Simulation summary

DFT (PBEsol) predicts that Pb2Cs4Cl4IBr3 (#38) has a unit cell volume of 1136 Å³, a number of formula units Z of 2 and a volume per atom of 40.59 Å³. HSE06+D3 gives H3Br4O2Cl (P1) a cell volume V of 234.9 Å³ and a number of formula units Z of 1. PET-OMAD-S (machine-learned potential) predicts that ZnCu2SiS4 (#31) has a unit cell volume of 280.7 Å³, a number of atoms in the cell of 16 and a volume per atom of 17.54 Å³. r2SCAN+D3(BJ) predicts that Bi2AsSe2 (#12) has a conventional cell volume of 554.4 Å³, a number of formula units Z of 4 and a volume per atom of 27.72 Å³. PET-MAD-S 1.6 (machine-learned potential) predicts that SiO2 (I-42d) has a cell volume V of 179.2 Å³ and a number of atoms in the cell of 12. DFT (PBE) predicts that Ru2W (#164) has a cell volume (3 atoms) of 44.74 Å³. r2SCAN meta-GGA predicts that LaCaN3 (#129) has a volume of the unit cell of 156.5 Å³ and a number of formula units Z of 2. r2SCAN meta-GGA gives Ti3WN6 (C2/m) a conventional cell volume of 220.2 Å³ and a number of formula units Z of 2. r2SCAN meta-GGA predicts that Ni6NbZr (#187) has a cell volume V (Z = 1) of 99.20 Å³. HISS predicts that Ti2BiNaO6 (#12) has a cell volume (Z = 2) of 303.1 Å³ and a volume per atom of 15.16 Å³. rSCAN predicts that Ni2RhNb (#123) has a cell volume V of 51.47 Å³ and a number of atoms in the cell of 4. DFT (PBE) gives BiCuO2 (#166) a cell volume (hexagonal axes, 12 atoms) of 163.4 Å³ and a volume per atom of 13.62 Å³. r2SCAN meta-GGA predicts that Ir2Pt7 (P-31m) has a volume of the unit cell of 135.3 Å³ and a number of formula units Z of 1. PBE+D3(BJ) gives ReMoS2Te2 (#187) a conventional cell volume of 118.1 Å³ and a number of atoms in the cell of 6. DFT (PBEsol) gives LaZrCo2Si2 (P-3m1) a cell volume V of 103.3 Å³ and a number of formula units Z of 1. DFT (PBE) predicts that SrRuO3 (I4/mcm) has a volume of the unit cell of 247.7 Å³ and a number of formula units Z of 4. r2SCAN+rVV10 predicts that BiMg3Sb (#156) has a unit-cell volume (5 atoms) of 133.6 Å³. PET-MAD-S 1.6 (machine-learned potential) predicts that NbTiSi4 (#38) has a cell volume V (Z = 2) of 172.7 Å³. r2SCAN meta-GGA predicts that GaRa3N3 (#63) has a cell volume (28 atoms) of 664.2 Å³. DFT (PBEsol) predicts that NiPtCaGe2 (#22) has a unit cell volume (Z = 4) of 347.2 Å³. r2SCAN meta-GGA predicts that SnSi8C (#160) has a cell volume V (hexagonal axes, 30 atoms) of 582.8 Å³. MEAM (force field) predicts that V11Pt (Immm) has a unit cell volume of 336.3 Å³ and a number of atoms in the cell of 24. r2SCAN meta-GGA predicts that Ba2Ge4MoSi3O18 (#6) has a conventional cell volume of 387.0 Å³ and a number of atoms in the cell of 28. HSE06 hybrid DFT predicts that CdInGaTe4 (I-4) has a cell volume V (14 atoms) of 491.0 Å³. rev-vdW-DF2 gives MoWSSe3 (#6) a unit cell volume of 239.0 Å³, a number of formula units Z of 2 and a volume per atom of 19.91 Å³. HISS gives GaCdCuS3 (#8) a volume of the conventional unit cell (Z = 2) of 247.9 Å³. MACE-MPA-0 (machine-learned potential) predicts that AlIn4P3Sb2 (#44) has a unit cell volume of 574.2 Å³, a number of formula units Z of 2 and a volume per atom of 28.71 Å³. MACE-MPA-0 (machine-learned potential) predicts that CdAg8 (#139) has a conventional cell volume (18 atoms) of 329.8 Å³. DFT (PBE) gives Al2PdCd (#225) a unit cell volume (Z = 4) of 269.2 Å³ and a volume per atom of 16.82 Å³. BEEF-vdW gives Y4Ir3Au (P4/mmm) a volume of the conventional unit cell (8 atoms) of 169.9 Å³. DFT (PBEsol) gives Pb2Se2VO8Cl (P21) a volume of the conventional unit cell of 433.8 Å³ and a number of atoms in the cell of 28. DFT (PBEsol) gives AlB2N3 (#119) a conventional cell volume (Z = 2) of 87.35 Å³.